Simulation summary

- AlAuSe2 [P2_1/m]: r2SCAN+rVV10 states at the Fermi level per eV per atom of its element (Au 5d) 0.064, states at the Fermi level per eV per atom of its element (Al 3p) 0.007, states at the Fermi level per eV per atom of its element (Se 4p) 0.061
- Nb2LaGe2 [I4/mmm]: PBEsol bulk modulus 124 GPa
- Ag(111) coating on rock salt-type CaO(001): r2SCAN+rVV10 with HSE06 band edges electron barrier 3.01 eV
- NpBe13 [Fm-3c]: r²SCAN states at the Fermi level 0.17 per eV per atom
- AlNi14Fe [Amm2]: r²SCAN field gradient Vzz (Fe) 1.07 ×10²¹ V/m², field gradient's asymmetry (Fe) 0.77, field gradient Vzz (Al) -0.18 ×10²¹ V/m², field gradient's asymmetry (Al) 0.94, quadrupole coupling size (Al) 0.628 MHz, highest NQR line (Al) 0.168 MHz
- Ga7Pt3 [Im-3m], holes in the valence band: r2SCAN + SOC (remark: The undoped crystal's own electrons and holes change the coefficient by 10 μV/K or more up to 10²¹ per cm³ at 300 K, up to 10²¹ at 600 K and up to 10²¹ at 900 K, and the second set's often at heavier doping and lower temperature too. Those values, of which some even have their sign reversed, hang on the overlap, and on giving electrons and holes the same relaxation time. HSE06 gives these bands no gap) Seebeck coefficient at 300 K (doping 1e+18 per cm³) -1 μV/K, Seebeck coefficient at 300 K (doping 1e+19 per cm³) -1 μV/K, Seebeck coefficient at 300 K (doping 1e+20 per cm³) -1 μV/K, Seebeck coefficient at 300 K (doping 1e+21 per cm³) -2 μV/K
- Co3Mn [I4/mmm]: r²SCAN field gradient Vzz (Mn) 0.71 ×10²¹ V/m², field gradient's asymmetry (Mn) 0.00, quadrupole coupling size (Mn) 5.66 MHz, highest NQR line (Mn) 1.70 MHz
- 2D heterostructure antimonene/SnS2: HSE06 with r2SCAN's spin-orbit shift (remark: unreliable, as it has next to no gap) calculated lower sheet's gap 2.46 eV, calculated upper sheet's gap 1.47 eV
- Y2SiAt2 [R-3m]: r2SCAN+rVV10 energy of formation -1.19 eV/atom
- C14H14Cl2N4O4 [P21/c]: r2SCAN+rVV10 field gradient Vzz (Cl) 35.4 ×10²¹ V/m², field gradient's asymmetry (Cl) 0.11, quadrupole coupling size (Cl) 70.0 MHz, highest NQR line (Cl) 35.1 MHz
- Mn2CoO6 [C2/m], 600 K: r2SCAN+U+rVV10 median speed (heat carriers along the best direction) 4.5 km/s, median lifetime (heat carriers along the best direction) 5.7 ps
- Bi2Mg [Cmcm]: r2SCAN+rVV10 exfoliation energy 41.5 meV/Å², exfoliation energy 132 meV/atom, exfoliation energy without relaxing the layer 61.0 meV/Å², exfoliation energy from a better stacking 46.9 meV/Å², layer states at Fermi level 0.36 per eV per atom